| formula | symmetry | method | result |
|---|---|---|---|
| tetragonal TiO2 | P4_2/nmc | SevenNet-0 (machine-learned potential) | unit-cell volume 60.82 Å³; number of atoms in the cell 6; volume per atom 10.14 Å³ |
| rhombohedral CaLa2TiO6 | R-3 | r2SCAN | unit-cell volume (hexagonal axes, 30 atoms) 408.0 Å³ |
| tetragonal Mg2SiGeP4 | I-4 | PBEsol+D3(BJ) | unit-cell volume 332.7 Å³; number of formula units Z 2 |
| AgBiS2 | R-3m | r2SCAN+rVV10 | unit-cell volume (hexagonal axes) 335.9 Å³; number of formula units Z 3; volume per atom 27.99 Å³ |
| RbNaGa2Te4 | C222 | HSEsol | unit-cell volume 506.1 Å³; number of formula units Z 2 |
| corundum-type Rh2O3 | - | PET-OMat-S (machine-learned potential) | unit-cell volume (hexagonal axes) 324.6 Å³; number of formula units Z 6 |
| SrNb2O4 | Pbcm | HSE06 | unit-cell volume 370.7 Å³; number of atoms in the cell 28; volume per atom 13.24 Å³ |
| D022 TaAl3 | I4/mmm | r2SCAN | unit-cell volume (Z = 2) 125.1 Å³ |
| Nb2V5W4 | P-1 | r2SCAN | unit-cell volume (Z = 1) 166.1 Å³ |
| tetragonal Lu2PtAg | P4/mmm | SCAN | unit-cell volume (Z = 1) 81.04 Å³ |
| rock-salt GaN | - | LDA | unit-cell volume (Z = 4) 74.28 Å³ |
| tetragonal Sc2Mn5 | I4/mmm | r2SCAN | unit-cell volume 241.6 Å³; number of atoms in the cell 14 |